Simulation summary

tetragonal SrBiS2F in P4/nmm / r²SCAN shifted to the HSE06 gap+SOC / n(E ⊥ c) at 589 nm 4.39 / index of refraction along c at a wavelength of 589 nm 2.90
monoclinic NaZn(SO4)F in C2/c / r²SCAN shifted to the HSE06 gap / index of refraction at 589 nm along a principal axis tilted 8° from a 1.59 / refractive index at 589 nm nearly normal to the ab plane 1.60 / n (E ∥ b, λ = 589 nm) 1.60